Q: What does DFT (PBEsol) give for rock-salt YS (space group Fm-3m) (remark: without LO-TO splitting)?
A: The top zone-centre optical mode is 300 cm^-1.